Crystal	Space group	Functional	Remark	Result
HfGeSe	P4/nmm, no. 129	HSE06+SOC	-	undoped conductivity over relaxation time (300 K) 83 ×10¹⁸ per Ω m s; undoped conductivity over relaxation time (600 K) 130 ×10¹⁸ per Ω m s; undoped conductivity over relaxation time (900 K) 170 ×10¹⁸ per Ω m s
Pd₄Zr₃As₄	Pm, no. 6	r2SCAN+SOC	The undoped crystal's own electrons and holes change the coefficient by 10 μV/K or more up to 10²⁰ per cm³ at 300 K, up to 10²¹ at 600 K and up to 10²¹ at 900 K, and the second set's often at heavier doping and lower temperature too. Those values, of which some even have their sign reversed, hang on the overlap, and on giving electrons and holes the same relaxation time. r2SCAN can close a real gap. HSE06 gives these bands no gap	undoped conductivity over relaxation time (300 K) 22 ×10¹⁸ per Ω m s; undoped conductivity over relaxation time (600 K) 24 ×10¹⁸ per Ω m s; undoped conductivity over relaxation time (900 K) 26 ×10¹⁸ per Ω m s
AgCuIn2Te2Se2	C2	r2SCAN+SOC	The undoped crystal's own electrons and holes change the coefficient by 10 μV/K or more up to 10¹⁸ per cm³ at 300 K, up to 10¹⁹ at 600 K and up to 10²⁰ at 900 K, and the second set's often at heavier doping and lower temperature too. Those values, of which some even have their sign reversed, hang on the gap, and on giving electrons and holes the same relaxation time. r2SCAN usually makes a gap too narrow. HSE06 gives these bands a gap of 0.65 eV	undoped conductivity over relaxation time (third, 300 K) 0.053 ×10¹⁸ per Ω m s; undoped conductivity over relaxation time (third, 600 K) 0.50 ×10¹⁸ per Ω m s; undoped conductivity over relaxation time (third, 900 K) 1.3 ×10¹⁸ per Ω m s
Ru₅Ta₃B₂	P4/mbm, no. 127	r2SCAN+SOC	The undoped crystal's own electrons and holes change the coefficient by 10 μV/K or more up to 10²¹ per cm³ at 300 K, up to 10²¹ at 600 K and up to 10²¹ at 900 K, and the second set's often at heavier doping and lower temperature too. Those values, of which some even have their sign reversed, hang on the overlap, and on giving electrons and holes the same relaxation time. r2SCAN can close a real gap. HSE06 gives these bands no gap	undoped conductivity over relaxation time (300 K) 140 ×10¹⁸ per Ω m s; undoped conductivity over relaxation time (600 K) 140 ×10¹⁸ per Ω m s; undoped conductivity over relaxation time (900 K) 140 ×10¹⁸ per Ω m s
Sn₂Sb₂Te₅	P3̄m1, no. 164	HSE06+SOC	-	undoped conductivity over relaxation time (300 K) 0.029 ×10¹⁸ per Ω m s; undoped conductivity over relaxation time (600 K) 0.59 ×10¹⁸ per Ω m s; undoped conductivity over relaxation time (900 K) 2.3 ×10¹⁸ per Ω m s
BiCa₄NTe	Cmcm, no. 63	r2SCAN+SOC	The undoped crystal's own electrons and holes change the coefficient by 10 μV/K or more up to 10¹⁸ per cm³ at 900 K, and the second set's often at heavier doping and lower temperature too. Those values hang on the gap, and on giving electrons and holes the same relaxation time. r2SCAN usually makes a gap too narrow. HSE06 gives these bands a gap of 0.87 eV	undoped conductivity over relaxation time (a, 300 K) 7.7e-06 ×10¹⁸ per Ω m s; undoped conductivity over relaxation time (a, 600 K) 0.0076 ×10¹⁸ per Ω m s; undoped conductivity over relaxation time (a, 900 K) 0.10 ×10¹⁸ per Ω m s; undoped conductivity over relaxation time (b, 300 K) 6.7e-06 ×10¹⁸ per Ω m s; undoped conductivity over relaxation time (b, 600 K) 0.0057 ×10¹⁸ per Ω m s; undoped conductivity over relaxation time (b, 900 K) 0.069 ×10¹⁸ per Ω m s
GaZn₂AgSe₄	Pm, no. 6	HSE06+SOC	-	undoped conductivity over relaxation time (best conducting, 300 K) 4.8e-05 ×10¹⁸ per Ω m s; undoped conductivity over relaxation time (best conducting, 600 K) 0.025 ×10¹⁸ per Ω m s; undoped conductivity over relaxation time (best conducting, 900 K) 0.25 ×10¹⁸ per Ω m s; undoped conductivity over relaxation time (second, 300 K) 3.1e-05 ×10¹⁸ per Ω m s; undoped conductivity over relaxation time (second, 600 K) 0.017 ×10¹⁸ per Ω m s; undoped conductivity over relaxation time (second, 900 K) 0.18 ×10¹⁸ per Ω m s
AgCdGaTe3	Cm	HSE06+SOC	-	undoped conductivity over relaxation time (best conducting, 300 K) 7.9e-06 ×10¹⁸ per Ω m s; undoped conductivity over relaxation time (best conducting, 600 K) 0.0098 ×10¹⁸ per Ω m s; undoped conductivity over relaxation time (best conducting, 900 K) 0.15 ×10¹⁸ per Ω m s; undoped conductivity over relaxation time (second, 300 K) 4.2e-06 ×10¹⁸ per Ω m s; undoped conductivity over relaxation time (second, 600 K) 0.0052 ×10¹⁸ per Ω m s; undoped conductivity over relaxation time (second, 900 K) 0.070 ×10¹⁸ per Ω m s
ordered Cd₀.₅Zn₀.₅Se	P3m1, no. 156	HSE06+SOC	-	undoped conductivity over relaxation time (900 K) 0.00016 ×10¹⁸ per Ω m s
tristrontium dibismuthide	R3̄, no. 148	r2SCAN+SOC	The undoped crystal's own electrons and holes change the coefficient by 10 μV/K or more up to 10¹⁸ per cm³ at 300 K, up to 10¹⁹ at 600 K and up to 10¹⁹ at 900 K, and the second set's often at heavier doping and lower temperature too. Those values hang on the gap, and on giving electrons and holes the same relaxation time. r2SCAN usually makes a gap too narrow. HSE06 gives these bands a gap of 0.25 eV	undoped conductivity over relaxation time (a, 300 K) 0.030 ×10¹⁸ per Ω m s; undoped conductivity over relaxation time (a, 600 K) 0.41 ×10¹⁸ per Ω m s; undoped conductivity over relaxation time (a, 900 K) 1.2 ×10¹⁸ per Ω m s; undoped conductivity over relaxation time (c, 300 K) 0.099 ×10¹⁸ per Ω m s; undoped conductivity over relaxation time (c, 600 K) 1.1 ×10¹⁸ per Ω m s; undoped conductivity over relaxation time (c, 900 K) 3.1 ×10¹⁸ per Ω m s
InAsTe₃	P2₁/m, no. 11	HSE06+SOC	-	undoped conductivity over relaxation time (best conducting, 300 K) 0.59 ×10¹⁸ per Ω m s; undoped conductivity over relaxation time (best conducting, 600 K) 3.9 ×10¹⁸ per Ω m s; undoped conductivity over relaxation time (best conducting, 900 K) 9.8 ×10¹⁸ per Ω m s; undoped conductivity over relaxation time (second, 300 K) 0.45 ×10¹⁸ per Ω m s; undoped conductivity over relaxation time (second, 600 K) 2.6 ×10¹⁸ per Ω m s; undoped conductivity over relaxation time (second, 900 K) 6.3 ×10¹⁸ per Ω m s
Sr₄AsNTe	Cmcm, no. 63	HSE06+SOC	-	undoped conductivity over relaxation time (a, 600 K) 8.4e-05 ×10¹⁸ per Ω m s; undoped conductivity over relaxation time (a, 900 K) 0.0063 ×10¹⁸ per Ω m s; undoped conductivity over relaxation time (b, 600 K) 2.5e-05 ×10¹⁸ per Ω m s; undoped conductivity over relaxation time (b, 900 K) 0.0018 ×10¹⁸ per Ω m s; undoped conductivity over relaxation time (c, 600 K) 8.3e-05 ×10¹⁸ per Ω m s; undoped conductivity over relaxation time (c, 900 K) 0.0063 ×10¹⁸ per Ω m s
PdV2O6	C2/c	HSE06+SOC	-	undoped conductivity over relaxation time (900 K) 2.5e-05 ×10¹⁸ per Ω m s
ordered CdSe₀.₅S₀.₅	I4̄2d, no. 122	r2SCAN+SOC	-	undoped conductivity over relaxation time (a, 900 K) 0.0029 ×10¹⁸ per Ω m s; undoped conductivity over relaxation time (c, 900 K) 0.0029 ×10¹⁸ per Ω m s
KSe₃	C2, no. 5	HSE06+SOC	-	undoped conductivity over relaxation time (600 K) 9.1e-05 ×10¹⁸ per Ω m s; undoped conductivity over relaxation time (900 K) 0.0066 ×10¹⁸ per Ω m s
BaSrMgSb2	Cmc21	HSE06+SOC	-	undoped conductivity over relaxation time (a, 600 K) 0.0012 ×10¹⁸ per Ω m s; undoped conductivity over relaxation time (a, 900 K) 0.038 ×10¹⁸ per Ω m s; undoped conductivity over relaxation time (b, 600 K) 0.00034 ×10¹⁸ per Ω m s; undoped conductivity over relaxation time (b, 900 K) 0.011 ×10¹⁸ per Ω m s; undoped conductivity over relaxation time (c, 600 K) 0.00069 ×10¹⁸ per Ω m s; undoped conductivity over relaxation time (c, 900 K) 0.019 ×10¹⁸ per Ω m s